Simulation summary

crystal  symmetry  theory  remark  result  observed
Gd4O4(BO3)Cl  P21/c  HSE06  -  calculated least direct gap 6.20 eV; calculated band gap with spin-orbit coupling 6.10 eV  -
Ca$_{2}$AsCl  C2/c  HSE06  -  calculated least direct gap 2.04 eV; calculated band gap with spin-orbit coupling 2.02 eV  -
SnRbP  P6$_{3}$mc  r2SCAN+rVV10  -  calculated least direct gap 1.05 eV; calculated band gap with spin-orbit coupling 1.04 eV  -
ZnCu$_{2}$SiSe$_{2}$S$_{2}$  C2  HSE06  -  calculated least direct gap 2.11 eV; calculated band gap with spin-orbit coupling 2.07 eV  -
CsCl-type TlI  Pm-3m  r2SCAN+rVV10, corrected for spin-orbit coupling  -  calculated least direct gap 1.96 eV  TlI (Cmcm): band gap = 2.8 eV
NaAgN$_{2}$O$_{4}$  Fdd2  r²SCAN  -  calculated least direct gap 2.49 eV  -
Cu$_{2}$CeRb$_{2}$Se$_{4}$  C2/m  HSE06  -  calculated least direct gap 1.33 eV; calculated band gap with spin-orbit coupling 0.98 eV; calculated least direct gap with spin-orbit coupling 1.21 eV  -
MnCo$_{4}$O$_{8}$  P2$_{1}$/c  r²SCAN  -  calculated least direct gap 0.99 eV  -
Ge3P5  C2/m  HSE06  -  calculated least direct gap 1.24 eV; density 2.89 g/cm³  -
MnLi$_{2}$GeO$_{4}$  Pmn2$_{1}$  HSE06  -  calculated least direct gap 4.00 eV  -
PuNa2K3O6  C2/m, no. 12  HSE06  -  calculated least direct gap 3.56 eV  -
K2PtAs2  Cmcm  HSE06  -  calculated least direct gap 0.86 eV; calculated band gap with spin-orbit coupling 0.85 eV; calculated least direct gap with spin-orbit coupling 0.87 eV  -
orthorhombic NdCoO3  Pnma  HSE06  4f levels left out  calculated least direct gap 2.91 eV  -
Ti$_{2}$Pr$_{2}$O$_{7}$  Fd-3m  HSE06  4f levels left out  calculated least direct gap 4.45 eV; calculated band gap with spin-orbit coupling 4.43 eV  -
PaTl$_{2}$LiS$_{4}$  P2/m  HSE06  -  calculated least direct gap 2.39 eV; calculated band gap with spin-orbit coupling 1.58 eV; calculated least direct gap with spin-orbit coupling 2.10 eV  -
RuMgLaSrO6  Pc  HSE06  -  calculated least direct gap 2.74 eV; calculated band gap with spin-orbit coupling 2.72 eV  -